First-principles data

Task: estimate the r2SCAN meta-GGA result for orthorhombic AlIn5Mg6 [Immm].
Answer: bulk elastic modulus 49 GPa

Q: What does r2SCAN+rVV10 with HSE06 band edges give for the point defect Li(Sr) in monoclinic S3SeSr4 [C2/m] (4i site at (0.37, 0, 0.13), under the growth conditions most favorable for the defect) (remark: further charges may be stable)?
A: The E_form (E_F at midgap) is 0.52 eV.

Q: What does r2SCAN meta-GGA give for Ge(100) contacted by WIr?
A: The specific interface energy γ_i is 1.07 J/m².

Q: What does AM05 give for tetragonal Li2PbS2Se2Sn [P-421m] (remark: doubtful: it includes the strain energy of another functional's geometry)?
A: The formation enthalpy is -0.7 eV atom⁻¹.

Q: What does r2SCAN+U give for tetragonal Mg6MnO8V [P4/mmm]?
A: The shear elastic modulus is 119 GPa, the modulus of elasticity is 288 GPa, the Poisson's ratio (μ) is 0.21, the calculated density is 4.08 g/cm³, the inverse volume compressibility is 168 GPa and the universal elastic anisotropy index is 0.03.

Q: What does r2SCAN meta-GGA give for wolframite-type NiMoO4 [P2/c] (+2% biaxial strain in the (010) plane) (remark: not the ground state)?
A: The lowest Γ-point phonon frequency excluding acoustic modes (imaginary reported as negative) is 95.90 cm-1.

Task: estimate the r2SCAN+rVV10 result for amorphous Ta64Si23Hf13 oxide (remark: a learned potential made the glass; this method failed its lab check; its conductivities tend to be low).
Answer: harmonic (Allen-Feldman) thermal conductivity at 600 K 0.741 W/m·K

Task: estimate the r2SCAN+rVV10 result for monoclinic CdSe2Zn(010) surface [Cm] (outermost layer CdSe2Zn, subsurface CdSe2Zn).
Answer: mean of the two principal surface stresses (tension positive) 0.3 N/m

Q: What does HSE06 hybrid DFT give for SrCaCd2O4 [Cmmm]?
A: The calculated min. direct gap is 1.54 eV and the calculated energy gap including spin-orbit interaction is 1.53 eV.

Q: What does r2SCAN meta-GGA give for tetragonal Co2CsP2 [I4/mmm]?
A: The formation enthalpy is -0.6 eV atom⁻¹.

Q: What does r2SCAN+rVV10 give for tetragonal BiCaFS2(112) surface [P4/nmm] (outermost layer S (out of CaS), subsurface Bi, half a layer of F, S, Ca (out of CaS) and CaS, from the bulk band edges)?
A: The surface electron affinity (EA) is 4.1 eV.

Task: estimate the r2SCAN with spin–orbit coupling result for holes in monoclinic OsSbTe [P21/c] (remark: The undoped crystal's own electrons and holes change the coefficient by 10 μV/K or more up to 10¹⁹ per cm³ at 900 K, and the second set's often at heavier doping and lower temperature too. Those values hang on the gap, and on giving electrons and holes the same relaxation time. r2SCAN usually makes a gap too narrow. HSE06 gives these bands a gap of 1.34 eV).
Answer: Seebeck coefficient S at T = 300 K and doping concentration 1e+18 cm⁻³ 620 uV/K, Seebeck coefficient S at T = 300 K and doping concentration 1e+19 cm⁻³ 423 uV/K, Seebeck coefficient S at T = 300 K and doping concentration 1e+20 cm⁻³ 235 uV/K and Seebeck coefficient S at T = 300 K and doping concentration 1e+21 cm⁻³ 95 uV/K